Formula & Symmetry & Case & Functional & Remark & ΔE‡(N$_{2}$* dissociation, RPBE) [eV] & E$_{TS}$ for N$_{2}$ dissociation in RPBE [eV] & Dissociative chemisorption energy of N$_{2}$ with fragments on neighbouring sites at the RPBE level [eV] \\
\hline
LuCoSi & Pnma & (101) slab & RPBE & on (101), next to Co, Lu and Si & 1.08 & 0.14 & -0.48 \\